{"formula": "GdLuO3", "sg": "Ibca, #73", "xc": "r2SCAN", "unit cell volume [Å³]": 1185, "number of atoms in the cell": 80}
{"formula": "CrPt4Pd", "sg": "Pmmm, #47", "xc": "MACE-MPA-0 (machine-learned potential)", "unit cell volume (6 atoms) [Å³]": 90.53}